{"compound": "NiAs-type vanadium monotelluride", "method": "r2SCAN+rVV10", "unit cell volume (Z = 2) [Å³]": 90.16}
{"compound": "orthorhombic Ag3Cu3Sn2", "space_group": "Pmm2, No. 25", "method": "r2SCAN meta-GGA", "volume of the conventional unit cell [Å³]": 132.5, "number of formula units Z": 1}
{"compound": "orthorhombic silicon monosulfide", "space_group": "Cmc21, No. 36", "method": "r2SCAN+rVV10", "conventional cell volume (8 atoms) [Å³]": 177.1}
{"compound": "alpha-iron disilicide", "method": "MACE-MPA-0 (machine-learned potential)", "cell volume [Å³]": 37.94, "number of formula units Z": 1, "volume per atom [Å³]": 12.65}
{"compound": "rhombohedral AgO2Y", "space_group": "R-3m, No. 166", "method": "HSE06 hybrid DFT", "unit-cell volume (hexagonal axes) [Å³]": 198.1, "number of atoms in the cell": 12, "volume per atom [Å³]": 16.51}
{"compound": "tetragonal Cu4GeLa2Sn3", "space_group": "P-4m2, No. 115", "method": "r2SCAN meta-GGA", "unit cell volume [Å³]": 207.0, "number of atoms in the cell": 10, "volume per atom [Å³]": 20.70}
{"compound": "α-niobium dioxide", "space_group": "I41/a, No. 88", "method": "vdW-DF2", "cell volume V [Å³]": 1206, "number of formula units Z": 32}
{"compound": "triclinic CuPb7Sn8Te16", "space_group": "P1, No. 1", "method": "HSEsol", "cell volume V [Å³]": 1023, "number of formula units Z": 1, "volume per atom [Å³]": 31.98}
{"compound": "monoclinic CdHg4Se2Te3", "space_group": "Cm, No. 8", "method": "Stillinger-Weber (force field)", "cell volume [Å³]": 629.0, "number of formula units Z": 2}
{"compound": "tetragonal GaMnNi2", "space_group": "P4/mmm, No. 123", "method": "r2SCAN meta-GGA", "remark": "doubtful: it relaxed to a cell whose proportions differ from the given one's by over 8%", "unit cell volume (Z = 1) [Å³]": 48.27}
{"compound": "trigonal AuMg3", "space_group": "P-3c1, No. 165", "method": "DFT (PBE)", "cell volume V [Å³]": 488.3, "number of atoms in the cell": 24}
{"compound": "cubic CoPtSi", "space_group": "F-43m, No. 216", "method": "DFT (PBEsol)", "volume of the conventional unit cell [Å³]": 162.0, "number of formula units Z": 4}
{"compound": "tetragonal MgPuO2(OH)4·2H2O", "space_group": "I4, No. 79", "method": "HSE06 hybrid DFT", "unit cell volume [Å³]": 306.4, "number of formula units Z": 2}
{"compound": "rhombohedral AsGaInP", "space_group": "R3m, No. 160", "method": "DFT-LDA", "volume of the unit cell (hexagonal axes) [Å³]": 285.7, "number of formula units Z": 3}
{"compound": "monoclinic Cu3NiRu2W2", "space_group": "Cm, No. 8", "method": "MACE-MPA-0 (machine-learned potential)", "unit-cell volume [Å³]": 424.4, "number of formula units Z": 4}
{"compound": "tetragonal Ca2SeTe", "space_group": "P4/mmm, No. 123", "method": "DFT (PBEsol)", "cell volume V [Å³]": 104.8, "number of atoms in the cell": 4}
{"compound": "tetragonal Cd2SSe", "space_group": "P4/mmm, No. 123", "method": "r2SCAN meta-GGA", "unit cell volume (4 atoms) [Å³]": 86.59}
{"compound": "orthorhombic Al2Co10Mo2NbTa", "space_group": "Imm2, No. 44", "method": "SevenNet-l3i5 (machine-learned potential)", "cell volume V [Å³]": 393.8, "number of formula units Z": 2}
{"compound": "TiNb3", "space_group": "Fm-3m", "method": "r2SCAN meta-GGA", "unit cell volume (Z = 4) [Å³]": 285.4}
{"compound": "tetragonal Mo2Nb", "space_group": "P4/mmm, No. 123", "method": "DFT (PBEsol)", "volume of the conventional unit cell [Å³]": 95.83, "number of atoms in the cell": 6, "volume per atom [Å³]": 15.97}
{"compound": "tetragonal BLiN2Na2", "space_group": "I4/mmm, No. 139", "method": "PET-OMAD-S (machine-learned potential)", "conventional cell volume [Å³]": 161.3, "number of atoms in the cell": 12, "volume per atom [Å³]": 13.45}
{"compound": "RbInO2", "space_group": "R3m", "method": "r2SCAN meta-GGA", "conventional cell volume (hexagonal axes) [Å³]": 187.8, "number of formula units Z": 3}
{"compound": "beta-tin nitride", "method": "DFT (PBE)", "unit-cell volume [Å³]": 240.2, "number of atoms in the cell": 14, "volume per atom [Å³]": 17.16}
{"compound": "tetragonal B2Nb2Sc", "space_group": "P4/mbm, No. 127", "method": "r2SCAN meta-GGA", "unit cell volume (Z = 2) [Å³]": 130.8, "volume per atom [Å³]": 13.08}
{"compound": "tetragonal CuHfPd2", "space_group": "I4/mmm, No. 139", "method": "DFT (PBEsol)", "cell volume [Å³]": 119.9, "number of atoms in the cell": 8}
{"compound": "tetragonal GaLi2O8RhTi2", "space_group": "P43212, No. 96", "method": "r2SCAN meta-GGA", "cell volume V [Å³]": 580.2, "number of formula units Z": 4}
{"compound": "LuCoBN", "space_group": "P4/nmm", "method": "MACE-MPA-0 (machine-learned potential)", "volume of the unit cell (8 atoms) [Å³]": 84.43, "volume per atom [Å³]": 10.55}
{"compound": "trigonal tantalum hemicarbide", "space_group": "P-31m, No. 162", "method": "DFT (PBEsol)", "unit-cell volume (Z = 3) [Å³]": 122.3}
{"compound": "tetragonal Ca4Zn", "space_group": "I4/mmm, No. 139", "method": "r2SCAN+SOC", "cell volume V (10 atoms) [Å³]": 352.3}
{"compound": "tetragonal AlCdZn", "space_group": "P4mm, No. 99", "method": "SevenNet-0 (machine-learned potential)", "volume of the unit cell (Z = 1) [Å³]": 58.05, "volume per atom [Å³]": 19.35}
{"compound": "Cu2Se3", "space_group": "Immm", "method": "AM05", "cell volume (Z = 2) [Å³]": 193.3}
{"compound": "TiMoN", "space_group": "P4/nmm", "method": "r2SCAN meta-GGA", "unit cell volume [Å³]": 70.87, "number of formula units Z": 2}